Y2CoAl4Si2 (space group I4/mmm) by DFT (r2SCAN) => shear modulus 76.4 GPa, Young's modulus 183 GPa, Poisson ratio 0.20, density 4.13 g/cm³, hydrostatic bulk modulus 102 GPa, universal anisotropy index 0.07
NiC4O4 (space group Pa-3) by r2SCAN+rVV10 => net magnetic moment 0.00 μB per atom
In3O (space group P-3m1) by DFT (r2SCAN) => formation energy -0.74 eV per atom
BaIr2GaGe (space group I4mm) by DFT (r2SCAN) => reflectance (450 nm) 41 %, reflectance (550 nm) 42 %, reflectance (633 nm) 45 %, reflectance (650 nm) 47 %
MgMnCo (space group P4mm) by DFT (r2SCAN) => electrons per atom (filled shells, Mn 3d) 5.8, band centre from the Fermi level (filled shells, Mn 3d) -2.22 eV, electrons per atom (filled shells, Co 3d) 8.0, band centre from the Fermi level (filled shells, Co 3d) -1.65 eV
Ca4Nb2O9 (space group P-1) by DFT (r2SCAN) => energy above hull 22 meV/atom, cohesive energy 6.34 eV/atom, density 4.23 g/cm³
kesterite Ag2ZnSiSe4 (110), top layer half a plane of AgZn, then Se by DFT (r2SCAN) => tensile surface stress averaged over directions 0.1 N/m
WNi4Ru (space group Cmmm) by DFT (r2SCAN) => width of hyperbolic range 0.00 eV, mean interband ε2 from 800 to 2500 nm 66
C49 TiSi2 (space group Cmcm), +2% biaxial strain in the (100) plane, other dimensions held by WC => density of states within about 0.2 eV of the Fermi level 0.276 states/eV per atom
C12H19Cl3O2 (space group P21) by r2SCAN+rVV10 shifted to the HSE06 gap => onset of direct absorption at 1 per μm 6.01 eV, calculated onset above band gap 0.03 eV, onset of direct absorption at 10 per μm 6.88 eV, direct absorption at 589 nm 0.00 per μm, efficiency of an ideal solar cell 0.5 μm thick by direct absorption 0.0 %
ZrPdNiAl (space group P-6m2) by PET-OMat-S (machine-learned potential) => shear modulus (Hill average) 54.50 GPa, Young's modulus (Hill average) 145.4 GPa, elastic constant C11 223.4 GPa, elastic constant C12 119.3 GPa, elastic constant C13 96.67 GPa, elastic constant C33 243.6 GPa
BaCl2·2H2O (space group P21/c), hole carriers by HSE06 with spin–orbit coupling (remark: The holes are so heavy that they may hop rather than move in bands, which the calculation assumes) => Seebeck coefficient at 600 K (doping 1e+18 per cm³) 772 μV/K, Seebeck coefficient at 600 K (doping 1e+19 per cm³) 573 μV/K, Seebeck coefficient at 600 K (doping 1e+20 per cm³) 376 μV/K, Seebeck coefficient at 600 K (doping 1e+21 per cm³) 186 μV/K
Fe62Zr10Si20B8 amorphous alloy (at.%) by DFT (r2SCAN) (remark: a learned potential made the glass; this method failed its lab check) => vibrational thermal conductivity at 300 K 0.74 W/(m K)
HfTiC (space group P3m1) by DFT (r2SCAN) => plasma frequency 3.58 eV, rms Fermi velocity 3.63 ×10⁵ m/s, resistivity times mean free path 14.8 ×10⁻¹⁶ Ω m², lowest plasma frequency 2.57 eV, highest plasma frequency 3.99 eV, resistivity times mean free path along best axis 12.0 ×10⁻¹⁶ Ω m²
Fm-3m CrN(100) with a P63/mmc AuSn(10-10) overlayer by r2SCAN+rVV10 => shortest distance across 2.26 Å, interface dipole 0.56 eV
Zr2Au (space group C2/m) by DFT (r2SCAN) => electrons per atom (filled shells, Zr 4d) 3.1, band centre from the Fermi level (filled shells, Zr 4d) -1.69 eV, electrons per atom (filled shells, Au 5d) 9.5, band centre from the Fermi level (filled shells, Au 5d) -5.32 eV
K3Na(SO4)2 (space group P-3m1) by hybrid DFT (HSE06) => calculated band gap 7.46 eV
TaCo2B4 (space group Immm) by DFT (PBEsol) => elastic Debye temperature 750.5 K
weissbergite (thallium antimony sulfide) by r2SCAN+rVV10 and r2SCAN => hole Frohlich coupling 1.51, hole polaron binding 32 meV, hole polaron mass 0.66 m_e, mean longitudinal polar phonon 21 meV
K2Cd(SeO3)2 (space group R-3m) by DFT (r2SCAN) => gap slope with pressure 93.0 meV/GPa, calculated gap slope with log volume -4.55 eV, calculated least direct gap slope with log volume 0.03 eV, hydrostatic bulk modulus 48.9 GPa
P42/mnm MgF2(101) with a P21/c SrNb2O6(101) overlayer by r2SCAN+rVV10 => work of separation 0.87 J/m², shortest distance across 2.01 Å, interface dipole -0.27 eV
BaCo(PO4)2 (space group C2/m) by r2SCAN+U => nearest neighbours (P–O) 1.52 Å, nearest neighbours (Co–O) 1.81 Å, nearest neighbours (Ba–O) 2.76 Å
AgGaGeS4 (AGGS) (space group I-4), missing S atom (V_S), at the allowed chemical potentials that minimize its formation energy by r2SCAN with HSE06 band edges => formation energy with Fermi level in mid gap 1.53 eV
BaZnO2 (barium zincate) (space group Pna21), (110)-oriented surface, 9.6 Å slab by r2SCAN+D3(BJ) => surface electron affinity 0.93 eV